DFT results

[r2SCAN meta-GGA] TaNb2Mo3 [P4/mmm]: energy above hull = 2 meV/atom, cohesive energy = 6.44 eV/atom, states at Fermi level = 0.57 per eV per atom, unenhanced Sommerfeld coefficient = 8.04 mJ/(mol K²), density = 10.87 g/cm³, formation energy with spin-orbit coupling = -0.155 eV/atom
[r2SCAN meta-GGA] orthorhombic GaSc5 [Cmmm]: energy above hull = 78 meV/atom, cohesive energy = 4.02 eV/atom, states at Fermi level = 0.55 per eV per atom, unenhanced Sommerfeld coefficient = 7.74 mJ/(mol K²), density = 3.62 g/cm³
[r2SCAN meta-GGA] rhombohedral CuPtBa6 [R-3]: energy above hull = 32 meV/atom, cohesive energy = 2.99 eV/atom, states at Fermi level = 0.76 per eV per atom, unenhanced Sommerfeld coefficient = 14.24 mJ/(mol K²), density = 4.36 g/cm³, formation energy with spin-orbit coupling = -0.247 eV/atom
[r2SCAN meta-GGA] monoclinic Zn3Au2Ni2 [C2/m]: energy above hull = 68 meV/atom, cohesive energy = 3.09 eV/atom, states at Fermi level = 0.45 per eV per atom, unenhanced Sommerfeld coefficient = 7.35 mJ/(mol K²), density = 12.21 g/cm³, formation energy with spin-orbit coupling = -0.165 eV/atom
[r2SCAN+rVV10] Ba3Ca2Bi3 [P63/mcm]: energy above hull = 56 meV/atom, cohesive energy = 3.41 eV/atom, states at Fermi level = 0.009 per eV per atom, unenhanced Sommerfeld coefficient = 0.16 mJ/(mol K²), density = 5.97 g/cm³, formation energy with spin-orbit coupling = -1.046 eV/atom
[r2SCAN meta-GGA] rhombohedral ULa6O12 [R-3]: vibrational entropy (50 K) = 36 J/(mol K), vibrational entropy (100 K) = 127 J/(mol K), vibrational entropy (200 K) = 315 J/(mol K), vibrational entropy (298 K) = 464 J/(mol K), vibrational entropy (600 K) = 766 J/(mol K), vibrational entropy (1000 K) = 1001 J/(mol K)
[r2SCAN+rVV10] Y5Mn2Te2 [Cmcm]: energy above hull = 15 meV/atom, cohesive energy = 4.47 eV/atom, states at Fermi level = 0.51 per eV per atom, unenhanced Sommerfeld coefficient = 10.89 mJ/(mol K²), density = 5.67 g/cm³, formation energy with spin-orbit coupling = -0.726 eV/atom
[PET-OMAD-S (machine-learned potential)] tetragonal YCaSe2 [P4/mmm]: lowest optical phonon at the zone centre (negative if imaginary) = 80.05 cm⁻¹, mean linear thermal expansion coefficient at 300 K = 10.55 10⁻⁶/K, thermal expansion coefficient across the c axis at 300 K = 10.70 10⁻⁶/K, thermal expansion coefficient along the c axis at 300 K = 10.25 10⁻⁶/K, mean Grüneisen parameter at 300 K = 1.343, heat capacity at constant pressure at 300 K = 96.32 J/(mol K)
[PBEsol+DMFT] orthorhombic RuZr2Si2 [Immm]: electronic heat capacity coefficient γ = 6.720 mJ/(mol K²)
[r2SCAN+rVV10] orthorhombic SnScAgSe4 [Imma]: vibrational entropy (50 K) = 42.7 J/(mol K), vibrational entropy (100 K) = 109.9 J/(mol K), vibrational entropy (200 K) = 210.0 J/(mol K), vibrational entropy (298 K) = 275.1 J/(mol K), vibrational entropy (600 K) = 394.1 J/(mol K), vibrational entropy (1000 K) = 483.0 J/(mol K)
[r2SCAN meta-GGA] monoclinic CA2 (CaAl4O7) [C2/c]: vibrational entropy (50 K) = 7 J/(mol K), vibrational entropy (100 K) = 35 J/(mol K), vibrational entropy (200 K) = 108 J/(mol K), vibrational entropy (298 K) = 176 J/(mol K), vibrational entropy (600 K) = 341 J/(mol K), vibrational entropy (1000 K) = 482 J/(mol K) [measured: standard entropy = 177.82 J/(mol K) (298 K)]
[r2SCAN meta-GGA] monoclinic In9Co4La11 [P2/m]: energy above hull = 55 meV/atom, cohesive energy = 3.95 eV/atom, states at Fermi level = 0.58 per eV per atom, unenhanced Sommerfeld coefficient = 33.1 mJ/(mol K²), density = 7.03 g/cm³
[PBEsol+DMFT] cubic Al3TiN4 [Pm-3m], on the lattice of Al3InN4: electronic heat capacity coefficient γ = 5.784 mJ/(mol K²)
[r2SCAN meta-GGA] tetragonal Cu2ZrHf3 [P4mm]: energy above hull = 0.0 meV/atom, cohesive energy = 5.58 eV/atom, states at Fermi level = 0.47 per eV per atom, unenhanced Sommerfeld coefficient = 6.60 mJ/(mol K²), density = 11.15 g/cm³, formation energy with spin-orbit coupling = -0.151 eV/atom
[PBEsol+DMFT] tetragonal NiVBaP2 [I-4m2], +1.6% biaxial strain in the (110) plane, other dimensions held: electronic heat capacity coefficient γ = 29.870 mJ/(mol K²)
[PBEsol+DMFT] LaY2Co2B2O3 [I4/mmm]: electronic heat capacity coefficient γ = 7.89 mJ/(mol K²)